Simulation summary

* Cs2EuP4O12 (space group I-4): DFT (r2SCAN) mean Bader atomic volume of cesium 32.9 Å³, mean Bader atomic volume of europium 19.1 Å³, mean Bader atomic volume of phosphorus 3.0 Å³, mean Bader atomic volume of oxygen 16.8 Å³
* K3FeSe3 (space group P21/c): r²SCAN+rVV10 mean Bader atomic volume of potassium 22.6 Å³, mean Bader atomic volume of iron 13.1 Å³, mean Bader atomic volume of selenium 42.7 Å³
* HoGa6 (space group P4/nbm): DFT (r2SCAN) mean Bader atomic volume of holmium 17.6 Å³, mean Bader atomic volume of gallium 18.8 Å³
* Cu3Ga (space group Pm-3m): DFT (r2SCAN) mean Bader atomic volume of copper 11.9 Å³, mean Bader atomic volume of gallium 12.8 Å³
* CaBiTaO6 (space group P-31c): DFT (r2SCAN) mean Bader atomic volume of calcium 12.7 Å³, mean Bader atomic volume of bismuth 12.7 Å³, mean Bader atomic volume of tantalum 9.1 Å³, mean Bader atomic volume of oxygen 15.4 Å³
* Ni2BiTe (space group P-6m2): DFT (r2SCAN) mean Bader atomic volume of nickel 13.0 Å³, mean Bader atomic volume of bismuth 23.6 Å³, mean Bader atomic volume of tellurium 25.1 Å³
* calcium tungstate (space group I41/a): DFT (r2SCAN) mean Bader atomic volume of calcium 11.6 Å³, mean Bader atomic volume of tungsten 10.0 Å³, mean Bader atomic volume of oxygen 14.1 Å³
* C10H11NO4 (space group P-1): r²SCAN+rVV10 mean Bader atomic volume of carbon 8.2 Å³, mean Bader atomic volume of hydrogen 5.7 Å³, mean Bader atomic volume of oxygen 17.3 Å³, mean Bader atomic volume of nitrogen 11.1 Å³
* Sc6As3TeSe2 (space group C2/m): DFT (r2SCAN) mean Bader atomic volume of scandium 11.5 Å³, mean Bader atomic volume of arsenic 30.3 Å³, mean Bader atomic volume of tellurium 35.2 Å³, mean Bader atomic volume of selenium 30.7 Å³
* K2ZrSe3 (space group Cmcm): r²SCAN+rVV10 mean Bader atomic volume of potassium 23.3 Å³, mean Bader atomic volume of zirconium 14.9 Å³, mean Bader atomic volume of selenium 43.1 Å³
* NbAuZn (space group I4mm): DFT (r2SCAN) mean Bader atomic volume of niobium 15.5 Å³, mean Bader atomic volume of gold 19.9 Å³, mean Bader atomic volume of zinc 13.4 Å³
* CrF3·3H2O (space group R3m): r²SCAN+U+rVV10 mean Bader atomic volume of chromium 7.5 Å³, mean Bader atomic volume of oxygen 16.0 Å³, mean Bader atomic volume of hydrogen 1.4 Å³, mean Bader atomic volume of fluorine 14.9 Å³